Ag9InSnBi [P3m1] / PBE / cell volume (12 atoms) 238.7 Å³
Mo2SSe2Te [P3m1] / PBE+D3(BJ) / conventional cell volume 120.6 Å³ / number of formula units Z 1
GaAl4PSb4 [R3m] / PBEsol / unit cell volume (hexagonal axes) 818.8 Å³ / number of formula units Z 3
GeSnS3Se [P3m1] / r2SCAN+D3(BJ) / conventional cell volume (6 atoms) 132.3 Å³